Computed values

| Crystal | Symmetry | Functional | Result |
|---|---|---|---|
| La3Zn2 | I4/mmm | DFT (r2SCAN) | on-site magnetic moment m_Zn -0.05 μB |
| Cu3Ru4O12 | Im-3 | r2SCAN+U | on-site magnetic moment m_Cu -0.52 μB; on-site magnetic moment m_Ru 1.22 μB; on-site magnetic moment m_O 0.16 μB |
| rubidium manganese thorium sulfide RbMnThS<sub>3</sub> | Cmcm | r2SCAN+rVV10 | on-site magnetic moment m_Mn 3.68 μB; on-site magnetic moment m_Th -0.07 μB |
| Y<sub>2</sub>CmN<sub>3</sub> | P-3m1 | DFT (r2SCAN) | Cm magnetic moment 6.47 μB |
| Ra2LaIrO6 | Fm-3m | DFT (r2SCAN) | on-site magnetic moment m_Ir 0.87 μB; on-site magnetic moment m_O 0.12 μB |
| Fe-Rh-Pd compound Fe<sub>5</sub>Rh<sub>2</sub>Pd<sub>2</sub> | C2/m | DFT (r2SCAN) | on-site magnetic moment m_Rh 0.98 μB; on-site magnetic moment m_Pd 0.39 μB |
| Co-Rh-Ir compound Co<sub>14</sub>RhIr | P4/mmm | DFT (r2SCAN) | on-site magnetic moment m_Rh 0.91 μB; on-site magnetic moment m_Ir 0.80 μB |
| chromium platinum phosphide Cr<sub>2</sub>Pt<sub>8</sub>P | P4/mmm | DFT (r2SCAN) | on-site magnetic moment m_Cr 3.16 μB; on-site magnetic moment m_P -0.03 μB |
| calcium nickel ruthenium carbide Ca<sub>4</sub>Ni<sub>2</sub>RuC<sub>5</sub> | C2/m | DFT (r2SCAN) | on-site magnetic moment m_Ni 0.07 μB; on-site magnetic moment m_Ru 0.14 μB |
| Cr-Zn-Al compound CrZn<sub>2</sub>Al<sub>8</sub> | C2/m | DFT (r2SCAN) | on-site magnetic moment m_Cr 2.80 μB |
| CaCrSiO5 | C2/c | r2SCAN+U | on-site magnetic moment m_Cr 1.74 μB |
| Y-Co-Rh compound Y<sub>4</sub>CoRh<sub>3</sub> | P4/mmm | DFT (r2SCAN) | on-site magnetic moment m_Co 1.47 μB |
| bismuth manganese iron oxide Bi<sub>4</sub>MnFe<sub>3</sub>O<sub>12</sub> | P1 | r2SCAN+U | on-site magnetic moment m_Mn -3.25 μB |
| TlAg2CeBr6 | R3 | r2SCAN+U | on-site magnetic moment m_Ce 1.01 μB |
| lithium titanium fluoride Li<sub>4</sub>TiF<sub>7</sub> | Imm2 | r2SCAN+U | on-site magnetic moment m_Ti 0.74 μB |
| sodium copper plutonium chloride NaCuPuCl<sub>6</sub> | P-31c | r2SCAN+U+rVV10 | on-site magnetic moment m_Cu -0.09 μB; on-site magnetic moment m_Pu 3.96 μB |
| MnPtGeO<sub>6</sub> | P-31c | r2SCAN+U | on-site magnetic moment m_Mn 2.77 μB; on-site magnetic moment m_Pt -0.03 μB |
| MoMn2GeN | P4/mmm | DFT (r2SCAN) | on-site magnetic moment m_Mo -0.03 μB |
| hafnium manganese germanide Hf<sub>4</sub>Mn<sub>7</sub>Ge<sub>6</sub> | Im-3m | DFT (r2SCAN) | on-site magnetic moment m_Hf -0.21 μB; on-site magnetic moment m_Ge -0.04 μB |
| Co-Ni-Pd compound Co<sub>2</sub>Ni<sub>8</sub>Pd | C2/m | DFT (r2SCAN) | on-site magnetic moment m_Co 2.03 μB; on-site magnetic moment m_Pd 0.23 μB |
| C<sub>14</sub>H<sub>22</sub>Cl<sub>4</sub>N<sub>2</sub>NiO<sub>10</sub> | P-1 | r2SCAN+rVV10 | on-site magnetic moment m_Ni 1.69 μB |
| Pu2Sc2CBi2 | I4/mmm | DFT (r2SCAN) | on-site magnetic moment m_Pu 4.74 μB; on-site magnetic moment m_Sc 0.17 μB; on-site magnetic moment m_C -0.19 μB; on-site magnetic moment m_Bi -0.10 μB |
| C18H26N4NiO4 | P-1 | r2SCAN+rVV10 | on-site magnetic moment m_Ni 1.63 μB |
| Y-Co-Al compound Y<sub>2</sub>Co<sub>15</sub>Al<sub>2</sub> | R-3m | DFT (r2SCAN) | on-site magnetic moment m_Y -0.23 μB; on-site magnetic moment m_Al -0.07 μB |